Computed values

We ran r²SCAN + spin-orbit coupling on defect chalcopyrite zinc indium selenide and found that its ni at 900 K is 5e+15 per cm³.